{"compound": "YZr₂Rh", "space_group": "Immm", "method": "r²SCAN", "N(E_F) [per eV per atom]": 0.72}
{"compound": "Al₂PAs", "space_group": "R3m", "system": "-1.6% biaxial strain parallel to (101̄0)", "method": "HSE", "longest Al–neighbour distance in the first coordination sphere [Å]": 2.428, "strain along the (101̄0) plane normal [%]": 1.073}